First-principles data

With r²SCAN+rVV10, we obtain for LiTiNS in Pmmn, #59 a magnetic moment of 0.00 μ_B/atom.

With MACE-MPA-0 (machine-learned potential), we obtain for Ti₃MoAl₂N₂ (titanium molybdenum aluminum nitride) in P3m1, #156 (remark: without LO-TO splitting) a highest Γ-point phonon frequency of 517 1/cm.

With r²SCAN+rVV10, we obtain for KLiSi2O5 in P21 a ρ_calc of 2.63 g/cm3, an energy relative to the most stable decomposition products of -8 meV/atom and a cohesive energy of 5.77 eV/atom.

With HSE06 hybrid DFT, we obtain for Li₂B₂S₅ in Cmcm, #63 a calculated band gap Eg of 3.42 eV.

Calculations on MnFePd₆ intermetallic in Fm-3m, #225 (biaxially strained by +1.5% in the (001) plane) with CHGNet 0.3.0 (machine-learned potential) yield an elastic strain energy of 1.641 meV/atom and an average in-plane normal stress (+ tensile, − compressive) of 0.989 GPa.

With r2SCAN meta-GGA, we obtain for GeNF in P2₁3, #198 a ρ_calc of 5.12 g/cm3 and a cohesive energy of 4.27 eV/atom.

Calculations on LaNbO₄ (lanthanum niobate) in I4₁/amd, #141 with r2SCAN meta-GGA yield a ρ_calc of 4.96 g/cm3, an energy relative to the most stable decomposition products of 77 meV/atom and a cohesive energy of 6.97 eV/atom. Measurements on LaNbO4 (monoclinic, C2/c) find a density of 5.906 g/cm³ (powder, X-ray density, XRD unit cell).

With r2SCAN meta-GGA, we obtain for LaAsS in Pnma, #62 an enthalpy of formation of -1.90 eV/atom.